Crystal  Symmetry  Theory  Remark  Result
MnRuPdAl  F-43m  PBEsol  not the ground state  unit cell volume (16 atoms) 215.8 Å³; volume per atom 13.49 Å³
Mo$_2$NiCuAl$_6$  Amm2, #38  r²SCAN  -  unit-cell volume (20 atoms) 280.4 Å³
rock-salt EuSe  Fm-3m  r²SCAN  -  unit cell volume (8 atoms) 228.0 Å³
Ge$_3$Si$_5$  I$\bar{4}$2m, #121  r²SCAN  -  volume of the conventional unit cell 336.2 Å³; number of atoms in the cell 16
Mn$_3$Fe$_4$  R3m, #160  MEAM (force field)  not the ground state  volume of the unit cell (hexagonal axes, 21 atoms) 253.2 Å³
CaPdSn$_4$  Cmcm, #63  PET-OMat-S (machine-learned potential)  -  cell volume (24 atoms) 615.4 Å³; volume per atom 25.64 Å³
RaPo$_3$  P4/mbm, #127  HSE06  -  conventional cell volume (8 atoms) 315.9 Å³
CaSbCl  Fmmm, #69  PBE  -  unit cell volume (24 atoms) 672.9 Å³; volume per atom 28.04 Å³
WB$_2$S$_4$  P3m1, #156  r²SCAN+rVV10  -  volume of the conventional unit cell 109.3 Å³; number of atoms in the cell 7; volume per atom 15.62 Å³
KCo$_2$As$_2$  I4/mmm, #139  r²SCAN  -  volume of the conventional unit cell 191.2 Å³; number of formula units Z 2; volume per atom 19.12 Å³
Cs2AgBiI5Br  I4mm  PBEsol  -  cell volume (20 atoms) 825.0 Å³
Mg3ZnS3Se  Pm  PBEsol  -  unit-cell volume 180.3 Å³; number of formula units Z 1; volume per atom 22.54 Å³
double perovskite Sc$_2$MnNiO$_6$  -  PET-OMat-S (machine-learned potential)  not the ground state  volume of the conventional unit cell (Z = 2) 203.7 Å³; volume per atom 10.19 Å³
RbH$_2$I  Pmmn, #59  rev-vdW-DF2  doubtful  volume of the unit cell (8 atoms) 230.1 Å³
Hf$_3$CoGe$_2$  Pnma, #62  PET-OMat-S (machine-learned potential)  -  cell volume 429.7 Å³; number of formula units Z 4; volume per atom 17.90 Å³
AuCd-type MoPt  -  MACE-MPA-0 (machine-learned potential)  -  unit cell volume 60.82 Å³; number of formula units Z 2; volume per atom 15.20 Å³